DFT results

Au/Ir(111) by RPBE with the computational hydrogen electrode -> η(ORR) 0.849 V